DFT results

* TaWN$_{2}$ [P$\bar{6}$m2]: DFT (PBEsol) unit cell volume 41.36 Å³, number of atoms in the cell 4
* iron distannide [Fddd]: r2SCAN+rVV10 volume of the unit cell 930.2 Å³, number of formula units Z 16, volume per atom 19.38 Å³
* CaLaMgSbO6 [P21]: r2SCANh volume of the unit cell (Z = 2) 244.8 Å³
* CuAlTeO6 [P42nm]: r2SCAN meta-GGA conventional cell volume 178.9 Å³, number of formula units Z 2
* Li5GaO4 [Pmmn]: r2SCAN meta-GGA cell volume V 190.6 Å³, number of atoms in the cell 20
* Ti6IrPd [I4/mmm]: HSE12s cell volume V 254.5 Å³, number of formula units Z 2, volume per atom 15.91 Å³
* inverse Heusler Fe$_{2}$CoSi [F$\bar{4}$3m]: r2SCAN meta-GGA conventional cell volume (16 atoms) 172.0 Å³
* Cs$_{3}$Au$_{2}$Cl$_{2}$Br$_{3}$ [I4/mmm]: HSE06 hybrid DFT unit-cell volume (20 atoms) 758.4 Å³, volume per atom 37.92 Å³
* thallium tungsten bromide (Tl2WBr6) [#87]: DFT (PBEsol) unit cell volume (18 atoms) 523.2 Å³, volume per atom 29.07 Å³
* Cu$_{5}$Ti$_{5}$Ta$_{4}$NbO$_{25}$ [Pnma]: r2SCAN meta-GGA unit cell volume 2325 Å³, number of atoms in the cell 160
* CuAgMoTe4 [P222]: rev-vdW-DF2 volume of the conventional unit cell (7 atoms) 209.0 Å³, volume per atom 29.85 Å³
* MoCr2C2 [Pnma]: r2SCAN meta-GGA unit cell volume (20 atoms) 191.8 Å³, volume per atom 9.590 Å³
* Hf$_{3}$C$_{2}$N [P$\bar{3}$m1]: r2SCAN meta-GGA unit cell volume (Z = 1) 73.32 Å³, volume per atom 12.22 Å³
* NaAlO2 [P41212]: r2SCAN+rVV10 unit-cell volume (Z = 4) 196.6 Å³, volume per atom 12.29 Å³
* molybdenum pentoxide [I$\bar{4}$]: r2SCAN+U cell volume V 945.7 Å³, number of atoms in the cell 70
* Li4Au2InSn [R3m]: revPBE volume of the unit cell (hexagonal axes, Z = 3) 431.6 Å³, volume per atom 17.98 Å³